First-principles data

Compound & Space group & Case & Method & Remark & Result \\
\hline
In3AsSe3 & Pmn21 & at 600 K & r2SCAN+rVV10 & - & lattice thermal conductivity (κ$_{l}$) along [100] 1.6 W m⁻¹ K⁻¹; LTC along the b-axis 0.61 W m⁻¹ K⁻¹; lattice part of the thermal conductivity along c 0.80 W m⁻¹ K⁻¹ \\
TiAl(101) (P4/mmm)/SrCaSi(001) (Pnma) & - & - & r2SCAN+rVV10 & - & minimum distance across the interface d$_{min}$ 2.67 Å; dipole-induced potential shift at the interface 1.94 eV \\
BaAg$_{2}$ZnF$_{8}$ & P$\bar{1}$, no. 2 & - & HSE06 hybrid DFT & - & highest Ag on-site moment magnitude within atom-centered spheres 0.61 Bohr magnetons \\
InP(110) (F$\bar{4}$3m)/CaCd$_{2}$Sb$_{2}$(0001) (P$\bar{3}$m1) heterointerface & - & - & r2SCAN+rVV10 with HSE06 band edges & - & VBM of InP relative to CaCd$_{2}$Sb$_{2}$ -0.97 eV; CBM of InP relative to CaCd$_{2}$Sb$_{2}$ -0.17 eV \\
Rh$_{4}$Pd & Immm, no. 71 & - & r2SCAN meta-GGA & - & spectral extent of optical hyperbolicity 0.00 eV; avg. Im ε$_{inter}$ for λ from 800 to 2500 nm 82 \\
Zr2TiN & Immm & - & r2SCAN meta-GGA & - & elastic tensor component C$_{44}$ 84.4 GPa; elastic tensor component C$_{55}$ 47.0 GPa; elastic tensor component C$_{66}$ 77.3 GPa \\
InSbO$_{4}$ & Cmmm, no. 65 & - & HSE06+D3 & - & calculated band gap 2.78 eV \\
K3Na3Nb8O15(PO4)5 & R32 & - & r2SCAN meta-GGA & - & EFG tensor eigenvalue V$_{zz}$ for K -1.32 ×10²¹ V/m²; η$_{Q}$(K) 0.45; absolute value of the nuclear quadrupole coupling constant of potassium 1.93 MHz; position of the highest-frequency peak in the potassium NQR spectrum 0.995 MHz; EFG tensor eigenvalue V$_{zz}$ for Na -1.24 ×10²¹ V/m²; η$_{Q}$(Na) 0.57 \\
Rh$_{3}$PdGa$_{2}$ & P2/m, no. 10 & - & SevenNet-l3i5 (machine-learned potential) & without LO-TO splitting & highest phonon wavenumber at q = 0 (without LO–TO splitting) 230 1/cm \\
I-42d ZnSnP2(110) on P-4m2 AlInAs2(112) [zincblende (110)], fit 4 & - & - & r2SCAN+rVV10 & - & work of separation 1.72 J/m^2; closest atomic contact across the interface 2.38 Å; dipole-induced energy shift at the interface 0.17 eV \\
Sr$_{3}$Ti$_{5}$O$_{12}$ & C2/c, no. 15 & - & r2SCAN+U & - & heat of formation -3.35 eV atom⁻¹ \\
Cs$_{2}$PS$_{5}$ & P$\bar{1}$, no. 2 & - & r2SCAN with spin–orbit coupling & - & r2SCAN E$_{g}$ w/ SOC 2.46 eV \\
C$_{16}$H$_{17}$NO & P2$_{1}$, no. 4 & - & HSE06 hybrid DFT & - & calculated minimum direct band gap 5.01 eV; calculated E$_{g}$ (with SOC) 5.01 eV \\
β-MnB$_{4}$O$_{7}$ & - & - & r2SCAN+U & - & dω/dP of the highest-frequency phonon 3.9 cm-1/GPa; −d ln ω$_{max}$/d ln V 0.72; γ$_{min}$ for phonon modes with ω ≥ 50 cm-1 0.01; bulk modulus of elasticity 221 GPa \\
ZrGe$_{x}$Si$_{1-x}$O$_{4}$ (x = 0.35) & I4$_{1}$/a, no. 88 & random substitutional alloy & HSE06 hybrid DFT & - & calculated E$_{g}$ (with SOC) 5.96 eV \\
Na$_{2}$S$_{5}$(110) (Pnma)/BAs(110) (F$\bar{4}$3m) & - & - & r2SCAN+rVV10 & - & work of separation 0.52 J/m^2; minimum distance across the interface d$_{min}$ 1.90 Å; dipole-induced potential shift at the interface -0.89 eV \\
Co$_{7}$Ga(110) surface & Fm$\bar{3}$m, no. 225 & terminated by 4 Co, with Co$_{3}$Ga beneath & r2SCAN meta-GGA & - & work function φ 4.44 eV \\
Nb$_{2}$Te$_{2}$S & P2$_{1}$/m, no. 11 & - & r2SCAN meta-GGA & - & ω$_{p}$ 1.90 eV; rms electron group velocity at E$_{F}$ 2.94 ×10⁵ m/s; bulk resistivity × electron mean free path 42.2 ×10⁻¹⁶ Ω m²; minimum plasma energy ħω_p 1.21 eV; maximum plasma energy ħω_p 2.73 eV; resistivity × MFP along the best axis 21.6 ×10⁻¹⁶ Ω m² \\
CaYMn$_{4}$Ge$_{4}$ & P4/mmm, no. 123 & - & r2SCAN meta-GGA & - & heat of formation -0.55 eV atom⁻¹ \\
WMo$_{2}$Cr & P4mm, no. 99 & - & r2SCAN meta-GGA & - & density of electronic states at ε$_{F}$ 0.46 per eV per atom \\
Rb$_{4}$Ce$_{3}$HfSe$_{8}$ & R$\bar{3}$m, no. 166 & - & r2SCAN+rVV10 & - & μ$_{0M}$ 0.090 T; spin polarisation P(E$_{F}$) 76 % \\
(H3O)Cd(HCl)BrClF & C2/m & - & r2SCAN+rVV10 & - & ρ 3.16 g/cm³; decomposition energy ΔE$_{d}$ (compound minus competing phases) 27 meV atom⁻¹; cohesive energy E$_{c}$ 3.02 eV atom⁻¹ \\
MgPd$_{6}$Ga$_{8}$ & - & (10$\bar{1}$1)-oriented slab, ~12 Å thick, indexed on the ordered crystal's axes, outermost Ga replaced by In & HSEsol & - & electronic density of states near the Fermi level (within about 0.2 eV) 0.239 states/eV per atom \\
Ca5Pt2Sn5 & C2/m & - & r2SCAN meta-GGA & - & mean net atomic charge of Ca from Bader analysis 1.36 e; mean net atomic charge of Pt from Bader analysis -1.54 e; mean net atomic charge of Sn from Bader analysis -0.74 e \\
Ga$_{2}$AlP$_{2}$As & Cm, no. 8 & +1.6% uniaxial strain parallel to [100] & GGA-PBEsol & doubtful & average high-frequency dielectric constant 10.62; mean long-wavelength refractive index 3.260 \\
Y$_{6}$P$_{2}$Se$_{3}$S & C2/m, no. 12 & - & r2SCAN meta-GGA & - & barycentre of the filled part of the S 3p band referenced to the Fermi energy -5.55 eV \\
Rb$_{2}$Ag$_{2}$ZrTeS$_{3}$ & P1, no. 1 & - & r2SCAN+rVV10 & - & mean net atomic charge of Rb from Bader analysis 0.82 e; mean net atomic charge of Ag from Bader analysis 0.22 e; mean net atomic charge of Zr from Bader analysis 1.90 e; mean net atomic charge of Te from Bader analysis -0.83 e; mean net atomic charge of S from Bader analysis -1.05 e \\
Sr$_{3}$Hf$_{2}$TiO$_{9}$ & P$\bar{3}$m1, no. 164 & - & r2SCAN meta-GGA & - & energy above the hull (EAH) 31 meV atom⁻¹; cohesive energy E$_{c}$ 6.78 eV atom⁻¹; ρ 6.78 g/cm³; formation energy with SOC -3.553 eV atom⁻¹ \\
Zr$_{3}$BrCl$_{7}$ & P3m1, no. 156 & - & HSE06 hybrid DFT & - & highest Zr on-site moment magnitude within atom-centered spheres 0.34 Bohr magnetons \\
La$_{3}$YNi$_{4}$ & Pmm2, no. 25 & - & r2SCAN meta-GGA & - & density of electronic states at ε$_{F}$ 0.73 per eV per atom \\
CuCdNp$_{2}$O$_{8}$ & Cmmm, no. 65 & - & r2SCAN meta-GGA & - & average volume per atom 13.0 Å³/atom \\
Ga$_{7}$P$_{2}$As$_{2}$Sb$_{3}$ & R3m, no. 160 & - & r2SCAN meta-GGA & - & lowest Γ-point phonon frequency excluding acoustic modes (imaginary reported as negative) 32.07 1/cm \\